Crystal & Symmetry & Theory & Result \\
\hline
BaMg3Al & P21/m & DFT-r2SCAN & minimum magnesium–aluminum bond distance d$_{min}$ 2.83 Å; minimum barium–aluminum bond distance d$_{min}$ 3.48 Å \\
AgB4O6F & C2 & r²SCAN+rVV10 & minimum boron–oxygen bond distance d$_{min}$ 1.35 Å; minimum boron–fluorine bond distance d$_{min}$ 1.41 Å; minimum silver–oxygen bond distance d$_{min}$ 2.45 Å \\
Al$_{3}$Cu$_{4}$La$_{2}$Mg & P-4m2, no. 115 & DFT-r2SCAN & minimum copper–aluminum bond distance d$_{min}$ 2.43 Å; minimum magnesium–copper bond distance d$_{min}$ 2.56 Å; minimum lanthanum–copper bond distance d$_{min}$ 3.20 Å \\
bismuth nickelate (BiNiO$_{3}$) & R3, no. 146 & r²SCAN+U & minimum nickel–oxygen bond distance d$_{min}$ 2.03 Å; minimum bismuth–oxygen bond distance d$_{min}$ 2.13 Å \\